crystal; space group; system; functional; result
La3Cu4In2; C2/m; -; DFT (r2SCAN); "energy above the hull (EAH) 50 meV atom⁻¹; atomization energy per atom 3.90 eV atom⁻¹; total density of states (TDOS) at E_F 0.65 per eV per atom; Sommerfeld constant without mass enhancement 13.77 mJ/(mol K²); calculated density 7.24 g/cc"
cubic Ru₆CoNi; Pm3̄; -; PBEsol+DMFT; Sommerfeld constant 33.144 mJ/(mol K²)
MoIr2Si2; P-3m1; -; PBEsol+DMFT; Sommerfeld constant 13.655 mJ/(mol K²)
orthorhombic MgRuSn; Pmmm; -; PBEsol+DMFT; Sommerfeld constant 3.579 mJ/(mol K²)
orthorhombic BaCuScS₃; Cmcm; -; r2SCAN, harmonic, at constant volume; constant-volume heat capacity at 298 K (r2SCAN, harmonic approximation) 138.6 J/(mol K)
orthorhombic Li₂Ni₅TiO₈; Immm; -; r2SCAN, quasi-harmonic to first order, at constant pressure, with the electrons' part, if any; r2SCAN-calculated heat capacity Cp at room temperature 323 J/(mol K)
tetragonal Cu₂AuZn₂; P4/mbm; -; DFT (r2SCAN); "energy above the hull (EAH) 67 meV atom⁻¹; atomization energy per atom 2.91 eV atom⁻¹; total density of states (TDOS) at E_F 0.25 per eV per atom; Sommerfeld constant without mass enhancement 3.00 mJ/(mol K²); calculated density 11.08 g/cc; formation energy E_f calculated with spin–orbit coupling (SOC) -0.082 eV atom⁻¹"
orthorhombic AgGaTeSe; I2₁2₁2₁; element: Ag; r2SCAN, harmonic, at constant volume; constant-volume heat capacity at 298 K (r2SCAN, harmonic approximation) 96.0 J/(mol K)